First-principles data

When hexagonal Th2BeGa2Si3 (thorium beryllium gallium silicide) [P63/mmc] is calculated with r2SCAN, the conventional cell volume (Z = 2) is 322.2 Å³. When CuV2O6 [P-1] is calculated with r2SCAN+U, the unit cell volume is 110.6 Å³, the number of formula units Z is 1 and the volume per atom is 12.29 Å³.